First-principles data

Zr2Zn3 (space group Cmcm), (001) surface, 4.2 Å film; hybrid DFT (HSE06); work function 3.83 eV
AuCu₂Zn, thin (110)-oriented layer, about 9 Å thick ({101} on the underlying tetragonal axes), with Cd for the outermost Au; DFT (PBEsol) (remark: doubtful); work function 4.59 eV
(001)-oriented Ruddlesden–Popper Sr₄Ru₃O₁₀ surface (space group #64), top layer 3 O, then Sr₄Ru₃O₄; DFT (r2SCAN); work function 4.02 eV
(101)-oriented Mg₂Pd surface (space group #140), 10.5 Å film; DFT (r2SCAN); work function 3.84 eV